crystal  space group  method  result
orthorhombic TiZrSb  Pnma, no. 62  r2SCAN meta-GGA  energy above hull 0.0 meV/atom; states at Fermi level 0.50 per eV per atom; unenhanced Sommerfeld coefficient 3.54 mJ/(mol K²); density 6.99 g/cm³; formation energy with spin-orbit coupling -0.727 eV/atom
orthorhombic AlZn2PtY  Imm2, no. 44  r2SCAN meta-GGA  energy above hull 83 meV/atom; cohesive energy 3.99 eV/atom; states at Fermi level 0.48 per eV per atom; unenhanced Sommerfeld coefficient 5.65 mJ/(mol K²); density 8.08 g/cm³; formation energy with spin-orbit coupling -0.718 eV/atom